Crystal, Symmetry, Case, Method, Remark, Result
CdMg3S2Te2, "Cmm2, No. 35", -, vdW-DF3-opt2, -, ΔHf -1.01 eV atom⁻¹
O6PdSe2, "P2_1/c, No. 14", -, r2SCAN, -, C44 55.6 GPa; C55 30.3 GPa; C66 21.5 GPa; C15 5.3 GPa; C25 2.7 GPa; C35 3.2 GPa
Au2Ca3In4, "C2/m, No. 12", -, r2SCAN, -, DOS at the Fermi level 0.41 per eV per atom
Cd3MgTe4, "Amm2, No. 38", "vacant Te site, site 2b at 0.5 0 0.62, in the growth that favours it most", r²SCAN+rVV10 with HSE06 band edges, further charges may be stable, formation energy E_f of the defect with charge +2 for a Fermi level at the top of the valence band 0.00 eV; formation energy E_f of the defect with charge 0 for a Fermi level at the top of the valence band 1.83 eV
STa2Te3, "P-1, No. 2", -, r²SCAN+rVV10, -, bulk modulus B0 40 GPa
Cu2Se2SiTe2Zn, "C2, No. 5", -, r2SCAN, -, electron effective mass along the b axis 0.14 m0; me* (30° from [001]) 0.14 m0; conduction-band effective mass 30° off the bc-plane normal 0.15 m0
AlMg3Pt2Y3, "P-62m, No. 189", "(10-10) surface plane, 12.9 Å film", HSE06, -, theoretical bandgap energy 0.00 eV
Cu5Ni6Pd, "Immm, No. 71", -, r²SCAN+SOC, -, spin magnetisation 0.27 T
HfTiNb6, Cmmm, -, r2SCAN, -, abs(CQ) for Ti 6.37 MHz; highest nuclear quadrupole resonance frequency of titanium 1.35 MHz
Pb2Te5, P1, -, HSE06, -, hole Fermi surface complexity factor (HSE06) 1.7; smallest principal hole effective mass (HSE06) 0.27 m0; largest eigenvalue of the HSE06 hole effective mass tensor 0.94 m0; smallest HSE06 direct gap between the top two valence bands near the band edge 0.32 eV; assured HSE06 complexity factor for holes 1.4; assured hole density-of-states effective mass (HSE06) 0.52 m0
ZrV2C, Cmcm, -1.2% biaxial strain in the (010) plane, r2SCAN, -, volume 12.7 Å³ per atom
YZn12, "I4/mmm, No. 139", -, r2SCAN, -, phonon energy at 50% accumulation of the 77 K electrical resistivity 11 meV
As4CoNi3Y2, "P-4m2, No. 115", -, r²SCAN+SOC, -, spin magnetisation 0.11 T
rubidium perbromate, "Pnma, No. 62", -, r2SCAN, -, rms displacement of O along the a axis at 298 K 0.220 angstrom; r.m.s. amplitude of vibration of oxygen parallel to the b axis at 298 K 0.227 angstrom; O c-axis RMS displacement at 298 K 0.212 angstrom
NNb3Pt2, "P4_132, No. 213", -, r2SCAN, -, bulk modulus B0 269 GPa
CoFe3Ta2, "P6_3/mmc, No. 194", -, r²SCAN+SOC, -, MAE per unit volume 8.11 MJ/m³; E_MAE 1.0 meV per magnetic atom; anisotropy field Ba 17 T; magnetic hardness parameter √(K/(μ₀M_s²)) 2.68; BH_max limit 283 kJ/m³; spin magnetisation 1.19 T